Simulation summary

r²SCAN+rVV10 predicts that Rb2SCl6 (space group Fm-3m) has a cell volume V of 939.6 Å³ and a number of formula units Z of 4.

r²SCAN+rVV10 predicts that Cu2CdGeTeS3 (space group Cm) has a cell volume V (Z = 2) of 343.5 Å³.

PBEsol gives BeCd4S2Se3 (space group Imm2) a cell volume V of 484.0 Å³ and a number of atoms in the cell of 20.

r2SCAN predicts that BaGa2Al2Se7 (space group Pmn21) has a cell volume V (Z = 2) of 641.0 Å³ and a volume per atom of 26.71 Å³.